rocksalt scandium bismuthide [Fm$\bar{3}$m]; r2SCAN+rVV10; imaginary part of the interband dielectric function at 3 eV 16; imaginary part of the interband dielectric function at 5 eV 8.2
Au$_{3}$RhMg$_{2}$ [Pm]; DFT (r2SCAN); unscreened plasma frequency 5.04 eV; rms Fermi velocity ⟨v_F²⟩^(1/2) 6.17 ×10⁵ m/s; bulk resistivity × electron mean free path 12.4 ×10⁻¹⁶ Ω m²; min. plasma freq. 4.84 eV; largest principal plasma frequency 5.17 eV; best-axis ρλ 12.0 ×10⁻¹⁶ Ω m²
monolayer MoTe2 on TaSe2; r2SCAN+rVV10; work per unit area to rigidly separate the interface 0.342 J m⁻²; interfacial separation d$_{int}$ 3.46 angstrom; contact work function 5.620 eV; shift of the vacuum level caused by the 2D overlayer -0.558 eV
RuSc$_{3}$K$_{4}$O$_{8}$ [R$\bar{3}$m]; hybrid DFT (HSE06); calculated band gap 2.19 eV
SrCaAu2Si2 [P-3m1]; OFR2; mean atomic volume 22.8 Å³ per atom
Li$_{3}$Ge$_{2}$Cl$_{7}$ [Cmc2$_{1}$]; DFT (r2SCAN); convex hull distance ΔE$_{hull}$ 58 meV per atom; energy of cohesion 3.23 eV/atom; mass density 2.55 g/cm³
Sn$_{2}$PbLi$_{8}$ [R$\bar{3}$m]; DFT (r2SCAN); mean atomic volume 18.2 Å³ per atom
tin sesquiselenide (Sn$_{2}$Se$_{3}$) [P$\bar{3}$m1]; PBEsol + SOC; temperature coefficient of resistance (TCR) at 300 K 0.34 % per K; electrical resistivity at 77 K 15 μΩ·cm; resistivity of a 8 nm nanowire along the most favorable of the three axes at 300 K 98 μΩ·cm; current-weighted carrier mean free path ℓ (300 K) 4.0 nm; τ$_{Drude}$ (300 K) 6.0 fs; electronic heat conductivity λ$_{e}$ at 300 K by the Wiedemann–Franz–Lorenz law 10 W m-1 K-1
Ba6Mg2MnHfMo2O18 [Immm]; r2SCAN+U; heat of formation -2.93 eV/atom
LuHf2Pt3SnGeBi [C2221]; DFT (r2SCAN); mass density 13.00 g/cm³; decomposition energy (negative if stable) 44 meV per atom; energy of cohesion 5.88 eV/atom
Ba$_{2}$SnO$_{4}$(001) covered by InGaAs$_{2}$(001) [zincblende (100)]; r2SCAN+rVV10; W$_{sep}$ 0.995 J m⁻²; shortest distance across the interface 1.92 angstrom; interface dipole barrier 2.98 eV
sapphire (aluminum oxide), silicon–vacancy defect pair (SiAl–VAl); hybrid DFT (HSE06) (remark: Si_Al–v_Al(-4) may not be converged; Si_Al–v_Al can rearrange into a lower defect); total magnetisation (charge state -4) 0 μB
SnZn$_{2}$Si$_{2}$O$_{8}$ [C2/m], neutral interstitial hydrogen ($\mathrm{H_{i}}$), 26-atom cell; DFT (PBEsol); calculated widest DOS gap near the Fermi level E$_{F}$ 1.321 eV; calculated energy gap between occupied and unoccupied states 0.000 eV
Rb$_{2}$Se$_{3}$ [Cmc2$_{1}$]; r2SCAN+rVV10; rms atomic displacement of rubidium per Cartesian direction at 0 K 0.055 angstrom; rms atomic displacement of selenium per Cartesian direction at 0 K 0.052 angstrom
MoV [Pm$\bar{3}$m]; DFT (r2SCAN); compression modulus 239 GPa
CdAuNi$_{2}$ [P4/mmm], -1% uniaxial strain along [100]; BEEF-vdW (remark: without LO-TO splitting); highest Γ-point phonon frequency 206 1/cm
TaScMg$_{2}$O$_{6}$ [R3], +1.5% biaxial strain in the (0001) plane, other dimensions held; DFT (r2SCAN); lowest zone-centre optic mode frequency (negative when imaginary) 188.9 1/cm; orientationally averaged electronic relative permittivity ε$_{r}$,∞ 4.009; isotropically averaged refractive index n(λ → ∞) 2.002; birefringence n$_{∥}$ − n$_{⊥}$ relative to the optic axis -0.040
amorphous LuScO3 on 4H-SiC; r2SCAN with hybrid band edges (remark: a learned potential made the glass); hole tunneling barrier 2.182 eV
Zn$_{3}$Ag$_{9}$Ca$_{2}$ [C222]; DFT (r2SCAN); width of the hyperbolic region 0.00 eV; mean ε2 over 800–2500 nm (interband only, no Drude term) 49
CsSbCl3 [Pm-3m]; r2SCAN+rVV10; mass density 3.64 g/cm³; decomposition energy (negative if stable) 237 meV per atom; energy of cohesion 2.87 eV/atom; N(E$_{F}$) 0.36 per eV per atom
Sn$_{2}$CdMgAs$_{4}$ [I$\bar{4}$]; DFT (r2SCAN); mass density 5.00 g/cm³; decomposition energy (negative if stable) 0 meV per atom; energy of cohesion 2.91 eV/atom
Ba3Si4P6 [P21/m]; DFT (r2SCAN); compression modulus 55 GPa
potassium pentafluorotellurate (KTeF$_{5}$) [Pbcm]; r2SCAN shifted to the HSE06 gap; zero-frequency electronic refractive index 1.51; electronic part of the relative permittivity (ε$_{el}$) 2.27; refractive index n (λ = 589 nm) 1.52; long-wavelength refractive-index anisotropy 0.050; double refraction for 589 nm light 0.053; Abbe number (ν$_{d}$) 51
Mn2RhSe4 [C2/m]; hybrid DFT (HSE06); calculated band gap 0.00 eV